Calculated properties

Calculations on K2MoO2(P2O7) (space group C2/c) with r2SCAN (remark: without LO-TO splitting) yield an ω_max(Γ) of 1222 cm⁻¹. With PBEsol, we obtain for Fr6Se2IBr (space group P-6m2) (remark: without LO-TO splitting) an ω_max(Γ) of 141 cm⁻¹. Calculations on terbium calcium oxyborate (space group Cm) with r2SCAN (remark: without LO-TO splitting) yield an ω_max(Γ) of 1355 cm⁻¹. With rVV10, we obtain for C9H4ClN3S2 (space group P21/c) (remark: without LO-TO splitting) an ω_max(Γ) of 3148 cm⁻¹. With PBEsol, we obtain for Mg2La3Zn intermetallic (space group Cmmm) (remark: without LO-TO splitting) an ω_max(Γ) of 213 cm⁻¹. Calculations on scandium indium aluminum nitride (Sc2InAlN4) (space group R-3m) (+0.75% equibiaxial strain in (0001)) with r2SCAN (remark: without LO-TO splitting) yield an ω_max(Γ) of 683 cm⁻¹. With PET-OMAD-S (machine-learned potential), we obtain for BAl2N2As (space group P3m1) (remark: without LO-TO splitting) an ω_max(Γ) of 900 cm⁻¹. Calculations on cubic antiperovskite Ca3GeO (space group Pm-3m) (+1.5% uniaxial strain along [001], other dimensions held) with r2SCAN (remark: without LO-TO splitting) yield an ω_max(Γ) of 346 cm⁻¹. With r2SCAN, we obtain for AgBiOSe (space group P4/nmm) (remark: without LO-TO splitting) an ω_max(Γ) of 411 cm⁻¹. Calculations on HgZn5S4Te2 (space group R3) with PBEsol (remark: without LO-TO splitting) yield an ω_max(Γ) of 316 cm⁻¹. With PET-OMAD-S (machine-learned potential), we obtain for HfZr3Au8 intermetallic (space group Immm) (remark: without LO-TO splitting) an ω_max(Γ) of 186 cm⁻¹. Calculations on Hg3Cd3SeTe5 (space group P3m1) with r2SCAN (remark: without LO-TO splitting) yield an ω_max(Γ) of 178 cm⁻¹. With LDA, we obtain for CaIrRuSn2 intermetallic (space group I-4m2) (remark: without LO-TO splitting) an ω_max(Γ) of 249 cm⁻¹. With r2SCAN, we obtain for Ca2MgWN4 (space group Pmn21) (remark: without LO-TO splitting) an ω_max(Γ) of 913 cm⁻¹. Calculations on NiPt intermetallic (space group R-3m) (+1.5% equibiaxial strain in (10-10)) with EAM (force field) (remark: without LO-TO splitting) yield an ω_max(Γ) of 244 cm⁻¹. With PET-MAD-S 1.6 (machine-learned potential), we obtain for A15 Nb3Au (-0.5% equibiaxial strain in (110)) (remark: without LO-TO splitting) an ω_max(Γ) of 271 cm⁻¹.